{"compound": "LiVO2F2", "space_group": "P2_1/m, no. 11", "method": "r2SCAN", "unit cell volume [Å³]": 131.0, "number of formula units Z": 2, "volume per atom [Å³]": 10.92}
{"compound": "Pd3PtGe2Si2", "space_group": "Pm, no. 6", "method": "AM05", "unit cell volume (Z = 1) [Å³]": 122.8, "volume per atom [Å³]": 15.36}
{"compound": "bismuth indium phosphide BiInP2", "space_group": "Cm, no. 8", "method": "PBEsol", "cell volume V [Å³]": 597.2, "number of formula units Z": 6, "volume per atom [Å³]": 24.88}
{"compound": "barium calcium tungsten fluoride BaCaWF7", "space_group": "P2_1/c, no. 14", "method": "r²SCAN+U", "unit-cell volume [Å³]": 608.0, "number of atoms in the cell": 40}
{"compound": "intermetallic TiMo", "space_group": "R-3m, no. 166", "method": "PET-OMat-S (machine-learned potential)", "volume of the unit cell (hexagonal axes) [Å³]": 97.75, "number of formula units Z": 3}
{"compound": "TiIr", "space_group": "P4/mmm", "method": "r2SCAN", "cell volume V (2 atoms) [Å³]": 29.74}
{"compound": "sodium silver fluoride Na3Ag2F5", "space_group": "R-3m, no. 166", "method": "PBEsol", "conventional cell volume (hexagonal axes) [Å³]": 393.4, "number of atoms in the cell": 30}
{"compound": "Mn3Al3Si2Ge", "space_group": "Fmm2, no. 42", "method": "PBEsol", "conventional cell volume [Å³]": 438.7, "number of atoms in the cell": 36}
{"compound": "HfTiGe2O8", "space_group": "Cmm2, no. 35", "method": "PBEsol", "unit-cell volume [Å³]": 250.1, "number of formula units Z": 2, "volume per atom [Å³]": 10.42}
{"compound": "intermetallic SrAl4", "space_group": "I4/mmm, no. 139", "method": "PET-OMAD-S (machine-learned potential)", "cell volume V (Z = 2) [Å³]": 217.5}
{"compound": "Cs2GeF2Cl4", "space_group": "I4/mmm, no. 139", "method": "PET-MAD-S 1.6+D3(BJ) (machine-learned potential)", "cell volume V (18 atoms) [Å³]": 491.5}
{"compound": "intermetallic La3Cu2Ag", "space_group": "P-3m1, no. 164", "method": "r2SCAN", "cell volume (12 atoms) [Å³]": 306.0}
{"compound": "barium lithium arsenide BaLiAs", "space_group": "Cmcm, no. 63", "method": "PET-MAD-S 1.6 (machine-learned potential)", "unit cell volume (12 atoms) [Å³]": 376.1}
{"compound": "Ni2SbTe2", "space_group": "P6_3/mmc, no. 194", "method": "r2SCAN", "cell volume V (Z = 2) [Å³]": 217.4}
{"compound": "tetragonal BaO2", "method": "revPBE+D3", "unit cell volume (6 atoms) [Å³]": 100.6}
{"compound": "niobium arsenide NbAs", "space_group": "I4_1md, no. 109", "method": "PBE", "volume of the conventional unit cell [Å³]": 141.4, "number of atoms in the cell": 8}